Computed values

GaAl₂SbAs₂ (No. 44); DFT (LDA); lowest optical phonon frequency at Γ (imaginary shown as negative) 68.60 cm-1